- CaNbVO6 (P-1), P-1 order with 67% unlike pairs: Hartree-Fock (remark: doubtful: it includes the strain energy of another functional's geometry) ΔE vs. Cm order -9.256 meV atom⁻¹